MgHf6N3S6 in #162 by r²SCAN => unit-cell volume 268.8 Å³, number of atoms in the cell 16